Compound & Symmetry & Theory & Remark & Result \\
\hline
BiCaSbO6 & #149 & r²SCAN & - & unit cell volume (9 atoms) 126.6 Å³ \\
barium titanium oxide BaTiO3 & #38 & rigid-ion Morse (force field) & doubtful & volume of the conventional unit cell 128.2 Å³; number of formula units Z 2 \\
TaW2Mo & Immm & PET-OMat-S (machine-learned potential) & - & unit cell volume (8 atoms) 132.0 Å³ \\
manganese titanium chloride MnTiCl4 & #74 & r2SCAN+U & - & volume of the unit cell (24 atoms) 579.4 Å³ \\